Computed values

r2SCAN+rVV10 predicts that KCu2NbS4 in P2 has a static k value of 6.5.

GLLB-SC predicts that ordered ZnSe₀.₅Te₀.₅ in P3m1 (-2.4% [0001] uniaxial strain) has a mh* (harmonic average over directions) of 0.299 mₑ.

r2SCAN+U predicts that Ba₂FeF₆ in I4/mmm has a ρ of 5.34 g/cm³ and a decomposition energy ΔEd (compound minus competing phases) of 8 meV per atom.

r2SCAN meta-GGA gives Mn₃PtN in P4/mmm a largest atomic magnetic moment of 3.52 μ_B, a saturation magnetisation μ_0M_s of 0.86 T, an absolute spin polarisation at the Fermi level of 10 % and an energetic preference for ferromagnetism over the lowest-lying alternative ordering of -176 meV per magnetic atom.